First-principles data

* SrCeS₃ (strontium cerium sulfide) (space group #62): r²SCAN volume 25 Å³ per atom
* Na₂₆InNb₇O₃₂ (sodium indium niobium oxide) (space group #1), element: Na: r²SCAN binding energy of the loosest Na atom 1.28 eV, voltage for the loosest Na atom 1.28 V, volume that the loosest Na atom takes up 12.3 Å³, change of the cell's net moment with one Na atom removed 1 μB, voltage at which the first Na leaves 1.28 V
* beta-TeO₃, (112̄0) plane strained biaxially by -4.5%, remaining dimensions unchanged: GGA-PBEsol static dielectric constant 14
* C14H15BrN2O (space group P21): r2SCAN+rVV10 elastic constant (C44) 8.4 GPa, elastic constant (C55) 4.0 GPa, elastic constant (C66) 2.9 GPa, elastic constant (C15) 0.6 GPa, elastic constant (C25) 0.6 GPa, elastic constant (C35) -0.5 GPa
* SeOF₂ (space group #11), under 3 GPa pressure: HSE06+D3 (remark: without LO-TO splitting) highest zone-center phonon 1050 cm⁻¹
* SrRu₂Sn₂B (strontium ruthenium tin boride) (space group #123): r²SCAN resistivity times mean free path along worst axis 28.4 ×10⁻¹⁶ Ω m²
* Tl2SrPuSe4 (space group P2/m): HSE calculated band gap 0.5 eV
* Ag2(SO4)F (space group C2): r2SCAN+rVV10 states at the Fermi level 0.63 per eV per atom
* CaZr(AsO₄)₂ (space group #119): HSE calculated least direct gap 5.74 eV, calculated band gap with spin-orbit coupling 5.74 eV
* Sm2Ti2O5S2 (space group I4/mmm): r2SCAN shifted to the HSE06 gap refractive index at long wavelengths 2.39, electronic permittivity 5.69, refractive index at 589 nm 2.51, birefringence at long wavelengths 0.026, birefringence at 589 nm 0.040, onset of direct absorption at 1 per μm 2.80 eV
* Sr6IrO (space group P-31m), +1.6% uniaxial strain along [0001], other dimensions held: GGA-PBEsol density of states within about 0.2 eV of the Fermi level 0.665 states/eV per atom, energy relative to the unstrained cell 1.820 meV/atom, uniaxial stress, positive in tension 0.942 GPa
* Na₄CdU₃N₈ (sodium cadmium uranium nitride) (space group #166): r²SCAN electrons per atom (filled shells, Cd 4d) 10, band centre from the valence band top (filled shells, Cd 4d) -7.75 eV, electrons per atom (filled shells, U 6d) 2.0, band centre from the valence band top (filled shells, U 6d) -3.11 eV, electrons per atom (filled shells, U 5f) 2.6, band centre from the valence band top (filled shells, U 5f) -1.67 eV
* CaPdZn (space group P-62m): r²SCAN unscreened plasma energy of free electrons 4.58 eV, least unscreened plasma energy over polarisations 4.50 eV, lowest plasmon 10.39 eV, plasmonic quality −ε1/ε2 at 633 nm 1.3, sunlight absorbed by an opaque piece 30 %, daylight through a 10 nm film 41 %
* LaPt2Ge2 (space group P21/c): r²SCAN mean Bader charge (La) 1.66 e, mean Bader charge (Pt) -1.10 e, mean Bader charge (Ge) 0.27 e
* Li8AuIn2 (space group R-3m): r²SCAN unscreened plasma energy of free electrons 5.07 eV, least unscreened plasma energy over polarisations 4.17 eV, lowest plasmon 2.90 eV, width of clear window above plasmon 0.00 eV, plasmonic quality −ε1/ε2 at 633 nm 2.1, sunlight absorbed by an opaque piece 25 %
* Ag₂SiO₃ (space group #19), electrons as charge carriers: HSE06+SOC Seebeck coefficient at 900 K (doping 1e+18 per cm³) -544 μV/K, Seebeck coefficient at 900 K (doping 1e+19 per cm³) -347 μV/K, Seebeck coefficient at 900 K (doping 1e+20 per cm³) -164 μV/K